Within r2SCAN, the Mössbauer hyperfine parameters of 189Os in HfOs2 Laves phase is found to have a mean isomer shift δ (vs. ¹⁸⁹Ir source) of -1.25 mm/s.